DFT results

Within RPBE, a (100) slab of Pr3InO (praseodymium indium oxide) (Pm-3m, #221) is found to have an adsorption energy of N by RPBE of -1.47 eV.
Ca5Ge3O (100) (I4/mcm, #140) was studied in RPBE, where its adsorption energy of N by RPBE equals -0.16 eV.